Calculated properties

Crystal & Symmetry & Case & Method & Result \\
\hline
Ti2ZrHfN4 & R-3m & - & HSE06 & average DOS within approximately ±0.4 eV of the Fermi level 0.318 states/eV per atom \\
L12-ordered CuAu3 & - & +2% biaxial strain in the (110) plane, other dimensions held & PET-MAD-S 1.6 (machine-learned potential) & wavenumber of the lowest-lying optical phonon at the Brillouin zone centre (negative if imaginary) 57.61 cm^-1 \\
CuBr2 & C2/m & - & r2SCAN+rVV10 shifted to the HSE06 gap & principal refractive index at 589 nm (29° from a) 2.00; RI at 589 nm (58° from the c axis) 3.69; real part of the refractive index for E ∥ b at 589 nm 4.70 \\
VMoP & Pnma & - & r²SCAN & density of electronic states at εF 0.82 per eV per atom \\
AuZn (100) [Pm-3m] grown on Sr2TiO4 (001) [I4/mmm] & - & - & r2SCAN+rVV10 & shortest film–substrate distance 1.94 Å; interfacial dipole shift 2.76 eV \\
CuAsCl & R-3m & - & HSE06 & computed band gap 0.83 eV \\
Pb2K2Ge2O7 & P-3 & holes & r2SCAN with spin–orbit coupling & maximum PF/τ at 300 K 10 ×10¹⁰ W/(m K² s); maximum PF/τ at 600 K 16 ×10¹⁰ W/(m K² s); maximum PF/τ at 900 K 17 ×10¹⁰ W/(m K² s) \\
In6Se5 & C2/m & - & HSE06 & formation energy per atom -0.39 eV atom⁻¹ \\